* AcICl3 in P2_1: r2SCAN+rVV10 volume of the unit cell 627.6 Å³, number of atoms in the cell 20
* IrSn3 in Cmce: DFT (r2SCAN) conventional cell volume (Z = 8) 701.4 Å³
* FeNi2Te in Cmcm: DFT (r2SCAN) cell volume V 244.3 Å³, number of atoms in the cell 16
* Mg2CdO3 in Immm: DFT-PBEsol volume of the conventional unit cell (12 atoms) 145.6 Å³